Calculated properties

Formula  Space group  Case  Theory  Surface IP [eV]
trigonal manganese(II) fluorosulfate  P-3, No. 147  atomically thin sheet, 1-layer slab  HISS  8.69
rhombohedral scandium(III) telluride  R-3, No. 148  (11-20) surface plane, 14.1-Å-thick slab  DFT-PBEsol  5.32